DFT results

According to r²SCAN, Cs3B12H12I (R-3m) has a hole eff. mass (ab plane) of 1.8 mₑ and a hole effective mass along c of 2.1 mₑ.
At the r2SCAN+U level, FeYO3 (C2/m) shows a hole effective mass at 2° from the c axis of 3.0 mₑ and a m_h at 2° to the (100) plane normal of 32 mₑ.
At the r2SCAN+rVV10 level, BiAg3Cl7 (Cm) shows a hole effective mass along b of 9.5 mₑ.
At the r2SCAN+rVV10 level, SnMn2Se4 (Pnma) shows a hole effective mass along b of 0.31 mₑ, a hole effective mass along c of 2.9 mₑ and an effective hole mass parallel to a of 37 mₑ.
According to r²SCAN, LiGaSe2O6 (I-42d) has a hole eff. mass (ab plane) of 20 mₑ.
According to r²SCAN, ThP2N4 (C2) has a hole mass along an axis tilted 8° from [10−1] of 0.75 mₑ, a hole mass along an axis tilted 4° from [101] of 1.9 mₑ and a hole effective mass along b of 3.7 mₑ.
According to r2SCAN+rVV10, C6H4CoN4O2 (P212121) has an effective hole mass parallel to a of 7.9 mₑ.
According to r2SCAN+rVV10, PtRb2TeS (Imm2) has an effective hole mass parallel to a of 0.44 mₑ, a hole effective mass along c of 2.2 mₑ and a hole effective mass along b of 20 mₑ.